Computed values

melt-quenched amorphous Si₀.₀₅₄B₀.₆₅₂N₀.₂₉₃:H (8 at.% H, mass density 2.475 g cm⁻³) | r2SCAN+rVV10 (remark: a learned potential made the glass) | harmonic heat capacity (100 K): 0.164 J/(g K) | harmonic heat capacity (150 K): 0.353 J/(g K) | harmonic heat capacity (200 K): 0.562 J/(g K) | harmonic heat capacity (250 K): 0.764 J/(g K) | harmonic heat capacity (300 K): 0.947 J/(g K) | harmonic heat capacity (400 K): 1.24 J/(g K)